{"formula": "CaMg2VF8", "sg": "Cmmm", "xc": "r²SCAN+U", "absolute value of eQV_zz/h at the magnesium nucleus [MHz]": 6.04, "highest Mg NQR frequency [MHz]": 1.75, "V_zz(V) [×10²¹ V/m²]": -0.50, "V quadrupolar asymmetry parameter η_Q": 0.99, "absolute value of eQV_zz/h at the vanadium nucleus [MHz]": 0.625, "highest V NQR frequency [MHz]": 0.120}
{"formula": "PdMn2O6", "sg": "C2/m", "xc": "r²SCAN+U+rVV10", "F_vib(50 K) [meV/atom]": 81, "F_vib(100 K) [meV/atom]": 80, "F_vib(200 K) [meV/atom]": 75, "F_vib(298 K) [meV/atom]": 64, "F_vib(600 K) [meV/atom]": -4, "F_vib(1000 K) [meV/atom]": -146}
{"formula": "Ir2NpP2", "sg": "P4/nmm", "xc": "r²SCAN", "number of electrons in occupied 6d states per Np atom": 2.6, "band center ε_6d − E_F of occupied Np states [eV]": -3.77, "number of electrons in occupied 5f states per Np atom": 4.2, "band center ε_5f − E_F of occupied Np states [eV]": -0.79, "number of electrons in occupied 5d states per Ir atom": 7.8, "band center ε_5d − E_F of occupied Ir states [eV]": -3.89}
{"formula": "I-42d MgSiAs2(110) on I-42d AgAlS2(110)", "xc": "r²SCAN+rVV10 with HSE06 band edges", "remark": "not checked against measurements", "valence band offset of MgSiAs2 with respect to AgAlS2 [eV]": 1.28, "conduction band offset of MgSiAs2 with respect to AgAlS2 [eV]": -0.16}
{"formula": "Ca3Si2", "sg": "P4/mbm", "xc": "r²SCAN", "bulk modulus [GPa]": 45}
{"formula": "In2FeO4", "sg": "I4_1/amd", "xc": "r²SCAN+U", "T_CW [K]": -34}
{"formula": "Ta3W", "sg": "Immm", "xc": "r²SCAN", "thermal pressure slope ∂P_th/∂T along a at room temperature [MPa/K]": 3.6, "∂P_b/∂T at constant strain at room temperature [MPa/K]": 3.6, "compressive thermal stress along c per unit temperature rise in a fixed cell at room temperature [MPa/K]": 3.8}
{"formula": "SrBa3S4", "sg": "P4/mmm", "xc": "HSE06", "mass density [g/cc]": 4.122, "mean nearest-neighbour (NN) spacing [Å]": 3.105, "lattice constant a [Å]": 4.475, "unit cell dimension c [Å]": 12.63, "mean bond length between the Ba site and its 6 nearest neighbours [Å]": 3.172}